{"formula": "Zn4S3Te", "sg": "P3m1", "xc": "Stillinger-Weber (force field)", "unit cell volume [Å³]": 177.6, "number of atoms in the cell": 8, "volume per atom [Å³]": 22.20}
{"formula": "Mg3Sc2N", "sg": "P-3m1", "xc": "DFT (r2SCAN)", "unit cell volume [Å³]": 116.6, "number of atoms in the cell": 6}
{"formula": "AgK2P", "sg": "Cmcm", "xc": "PET-OMAD-S (machine-learned potential)", "unit cell volume (Z = 4) [Å³]": 436.4}
{"formula": "AgI (silver monoiodide)", "sg": "F-43m", "xc": "r2SCAN+rVV10", "unit cell volume (Z = 4) [Å³]": 276.9}